At the DFT (r2SCAN) level, Sr2PtGa3 [P-6m2] shows a reflectance (450 nm) of 49 %, a reflectance (550 nm) of 55 %, a reflectance (633 nm) of 47 % and a reflectance (650 nm) of 47 %.

At the r2SCAN+rVV10 level, Cs2Rb3TlBr6 [C2/m] shows a volume of 42 Å³/atom.

According to DFT (r2SCAN), the strontium niobium oxide SrNb<sub>2</sub>O<sub>4</sub> [Pbcm] (at 300 K) has a frequency below which heat is carried (50%) of 146 cm-1 and a frequency below which heat is carried (90%) of 289 cm-1.

At the r2SCAN+rVV10 level, the magnesium bismuth antimonide Mg<sub>3</sub>BiSb [P-1] shows a volume of 30 Å³/atom.